Simulation summary

tetragonal As3Ca4F2Sr2 (space group I4/mmm); r²SCAN; energy of formation: -2.0 eV/atom
monoclinic Pt2SSe5Zr (space group Cm); rVV10; energy of formation: -0.6 eV/atom
La4CuPdSn8 (space group Cm); PBEsol; energy of formation: -0.7 eV/atom
monoclinic CuO9Rh2Sr4 (space group C2); r²SCAN; energy of formation: -2.1 eV/atom
tetragonal AsEuIn (space group P4/nmm); r²SCAN+rVV10; energy of formation: -1.0 eV/atom
tetragonal GaMg4Sn3 (space group P4/mmm); r²SCAN; energy of formation: -0.1 eV/atom
CuZn3InS5 (space group P1); r²SCAN+rVV10; energy of formation: -0.8 eV/atom
Tl2AcPuO6 (space group C2/m); r²SCAN+U; energy of formation: -2.3 eV/atom
monoclinic AuY2Zn2 (space group C2/m); r²SCAN; energy of formation: -0.6 eV/atom
orthorhombic CuLa3O2S3 (space group Pnma); r²SCAN; energy of formation: -2.7 eV/atom
tetragonal Hf2S8SiZr (space group P-42m); vdW-DF-cx (remark: doubtful: it includes the strain energy of another functional's geometry); energy of formation: -1.4 eV/atom
triclinic C18H22N2O10 (space group P-1); r²SCAN+rVV10; energy of formation: -0.5 eV/atom
K2ZrBr5I (space group I4mm); r²SCAN; energy of formation: -1.9 eV/atom
tetragonal Ba2Bi3La4N2 (space group I4/mmm); r²SCAN+rVV10; energy of formation: -1.3 eV/atom
Zr3HfZn4 (space group P4/mmm); vdW-DF3-opt1; energy of formation: -0.3 eV/atom
tetragonal Pd5Rh (space group P4/mmm); r²SCAN; energy of formation: 0.0 eV/atom